First-principles data

Q: What does r²SCAN+U give for Mg1 Mn4 O8 in P1̄?
A: The Pugh's ductility index (B/G) is 1.73, the speed of longitudinal sound waves is 6.67 km s⁻¹, the transverse speed of sound is 3.81 km s⁻¹, the average acoustic velocity is 4.24 km s⁻¹, the Debye temperature θ_D is 566 K and the minimum lattice contribution to the thermal conductivity is 1.6 W/m·K.

Q: What does r2SCAN give for In1 Nb5 Sb1 Ti1 in Pmm2?
A: The density ρ is 8.41 g cm⁻³, the atomization energy per atom is 5.44 eV per atom and the density of states at the Fermi level is 1.216 per eV per atom.

Task: estimate the r2SCAN result for Cu1 Sn7 Zr10 in P3̄1m.
Answer: Im ε_inter at ħω = 0.5 eV 59, Im ε_inter at ħω = 0.75 eV 32, Im ε_inter at ħω = 1 eV 26, Im ε_inter at ħω = 1.25 eV 22, Im ε_inter at ħω = 1.5 eV 19 and Im ε_inter at ħω = 2 eV 18

Q: What does r²SCAN+D3(BJ) give for Sn2HfSe5S in Cm (on the lattice of Sn2PtSe5S)?
A: The theoretical bandgap is 0.45 eV.